Calculated properties

According to HSE06, NpNiAc2O8 (P-1, #2) has a highest Ni on-site moment magnitude within atom-centered spheres of 0.82 Bohr magnetons.

At the r2SCAN level, GaZr3 (Pm-3m, #221) shows a reflectance at 450 nm of 59 %, a reflectance at 550 nm of 56 %, a reflectance at 633 nm of 55 % and a reflectance at 650 nm of 56 %.

At the r2SCAN level, NbScSi2 (P2/c, #13) shows a shortest Si–Si distance of 2.38 Å, a minimum Nb–Si interatomic distance of 2.65 Å and a minimum Sc–Si interatomic distance of 2.67 Å.

According to r2SCAN with HSE06 band edges, a Cr_Li center in trigonal lithium niobate (remark: further charges may be stable) has an emission FWHM at 300 K for electron capture in charge state +3 of 0.68 eV.